| crystal | space group | theory | result |
|---|---|---|---|
| BaF12Rh2 | P-1, #2 | r2SCAN+rVV10 shifted to the HSE06 gap | 589 nm refractive index for polarization 40° off the c-axis 2.79; refractive index at 589 nm for light polarized at 45° to a 3.33; refractive index at 589 nm in a direction 31° from the b axis 3.29 |
| Cl6RbTlW | P-31c, #163 | r2SCAN+U+rVV10 shifted to the HSE06 gap | n⊥c (λ = 589 nm) 2.04; refractive index nc at 589 nm 2.02 |
| Br7FrTi2 | P2_1/m, #11 | r2SCAN+U+rVV10 shifted to the HSE06 gap | refractive index at 589 nm for light polarized at 29° to a 1.97; 589 nm refractive index for polarization 31° off the c-axis 2.11; nb(589 nm) 2.11 |
| CoO8S2Tl | C2/m, #12 | r2SCAN+U shifted to the HSE06 gap | 589 nm refractive index for polarization 46° off the c-axis 2.07; refractive index at 589 nm in a direction 50° from the b axis 2.18; refractive index at 589 nm in a direction 41° from the b axis 2.21 |
| La2CuSbS5 | Cmc21 | r2SCAN shifted to the HSE06 gap | index of refraction for a-polarized light (589 nm) 3.40; nb(589 nm) 2.98; refractive index nc at 589 nm 3.03 |
| FeMgO10Ti4 | Amm2, #38 | r2SCAN+U shifted to the HSE06 gap | index of refraction for a-polarized light (589 nm) 2.29; nb(589 nm) 2.31; refractive index nc at 589 nm 2.42 |
| KNO | C2/m, #12 | r2SCAN shifted to the HSE06 gap | nb(589 nm) 1.48; 589 nm refractive index for polarization 20° off the c-axis 1.54; refractive index at 589 nm for light polarized at 34° to a 1.99 |
| Cs3AgSe | P21/m | r2SCAN+rVV10 shifted to the HSE06 gap | nb(589 nm) 0.91; refractive index at 589 nm normal to the bc plane 2.28; refractive index nc at 589 nm 2.34 |
| KLiO7S2 | P-1, #2 | r2SCAN shifted to the HSE06 gap | refractive index at 589 nm in a direction 20° from the b axis 1.57; refractive index at 589 nm for light polarized at 34° to a 1.58; 589 nm refractive index for polarization 37° off the c-axis 1.58 |
| F4FeMn | Pnc2, #30 | r2SCAN+U shifted to the HSE06 gap | index of refraction for a-polarized light (589 nm) 1.55; nb(589 nm) 1.54; refractive index nc at 589 nm 1.54 |
| Cl4FU | I4/m, #87 | r2SCAN+rVV10 shifted to the HSE06 gap | n⊥c (λ = 589 nm) 1.95; refractive index nc at 589 nm 1.61 |
| K3PrSe6Tb2 | C2/m, #12 | r2SCAN+rVV10 shifted to the HSE06 gap | refractive index at 589 nm normal to the ab plane 2.32; nb(589 nm) 2.50; index of refraction for a-polarized light (589 nm) 2.50 |
| C14H12F2MgO6 | P2_1/c, #14 | r2SCAN+rVV10 shifted to the HSE06 gap | 589 nm refractive index for polarization 19° off the c-axis 1.48; nb(589 nm) 1.81; refractive index at 589 nm for light polarized at 30° to a 1.91 |
| Cs2NpO12Pa3 | R-3m, #166 | r2SCAN shifted to the HSE06 gap + spin-orbit coupling | n⊥c (λ = 589 nm) 1.99; refractive index nc at 589 nm 2.01 |
| AsBr5Ca4 | C2/m, #12 | r2SCAN+rVV10 shifted to the HSE06 gap | n (λ = 589 nm, E nearly ⊥ ab) 2.05; refractive index at 589 nm for light polarized at 7° to a 2.07; nb(589 nm) 2.12 |
| Cr2LuO8Y | F222, #22 | r2SCAN+U shifted to the HSE06 gap | index of refraction for a-polarized light (589 nm) 2.65; nb(589 nm) 2.58; refractive index nc at 589 nm 2.56 |
| AlAsS3 | C2/m, #12 | r2SCAN+rVV10 shifted to the HSE06 gap | 589 nm refractive index for polarization 5° off the c-axis 2.31; index of refraction at 589 nm approximately perpendicular to the bc-plane 2.63; nb(589 nm) 2.64 |
| potassium tetrachlorochromate(II) | P4/mmm, #123 | r2SCAN+U+rVV10 shifted to the HSE06 gap | n⊥c (λ = 589 nm) 1.65; refractive index nc at 589 nm 1.60 |
| EuNaO9P3 | P-1, #2 | r2SCAN shifted to the HSE06 gap | refractive index at 589 nm for light polarized at 29° to a 1.58; 589 nm refractive index for polarization 34° off the c-axis 1.60; refractive index at 589 nm in a direction 35° from the b axis 1.61 |
| Tl2SrNpS4 | P2/m | r2SCAN+rVV10 shifted to the HSE06 gap | refractive index at 589 nm for light polarized at 35° to a 2.69; nb(589 nm) 2.83; 589 nm refractive index for polarization 17° off the c-axis 2.88 |
| brannerite-type magnesium metavanadate | - | r2SCAN shifted to the HSE06 gap | n (λ = 589 nm, E nearly ⊥ ab) 2.17; nb(589 nm) 2.28; refractive index at 589 nm for light polarized at 6° to a 2.44 |
| Br6NpRbV | P-31c, #163 | r2SCAN+U+rVV10 shifted to the HSE06 gap | n⊥c (λ = 589 nm) 1.78; refractive index nc at 589 nm 1.73 |
| CsKPtS2 | Imm2, #44 | r2SCAN+rVV10 shifted to the HSE06 gap | index of refraction for a-polarized light (589 nm) 2.78; nb(589 nm) 2.37; refractive index nc at 589 nm 2.09 |
| Mg2GeSe4 | I-42m | r2SCAN+rVV10 shifted to the HSE06 gap | n⊥c (λ = 589 nm) 2.43; refractive index nc at 589 nm 2.37 |
| Li6Po2Se | I4/mmm, #139 | r2SCAN shifted to the HSE06 gap | n⊥c (λ = 589 nm) 2.38; refractive index nc at 589 nm 2.41 |
| KOTl | C2/m, #12 | r2SCAN shifted to the HSE06 gap | 589 nm refractive index for polarization 31° off the c-axis 2.37; refractive index at 589 nm for light polarized at 47° to a 2.39; nb(589 nm) 2.41 |
| Ba2O4Pt | I4_1/acd, #142 | r2SCAN shifted to the HSE06 gap | n⊥c (λ = 589 nm) 4.03; refractive index nc at 589 nm 2.48 |
| Br6SrU | C2/c, #15 | r2SCAN+rVV10 shifted to the HSE06 gap | 589 nm refractive index for polarization 34° off the c-axis 1.77; refractive index at 589 nm for light polarized at 22° to a 1.79; nb(589 nm) 1.80 |
| Ac2AgS6U | R3, #146 | r2SCAN+rVV10 shifted to the HSE06 gap | n⊥c (λ = 589 nm) 2.85; refractive index nc at 589 nm 2.77 |
| Cu2NiO7Sr2Y | Ima2, #46 | r2SCAN+U shifted to the HSE06 gap | index of refraction for a-polarized light (589 nm) 2.88; nb(589 nm) 2.89; refractive index nc at 589 nm 2.88 |
| La2MnO6Sn | R-3, #148 | r2SCAN+U shifted to the HSE06 gap | n⊥c (λ = 589 nm) 2.14; refractive index nc at 589 nm 2.06 |
| C12H20BPSi | P2_1, #4 | r2SCAN+rVV10 shifted to the HSE06 gap | nb(589 nm) 1.67; refractive index at 589 nm normal to the bc plane 1.76; refractive index nc at 589 nm 1.85 |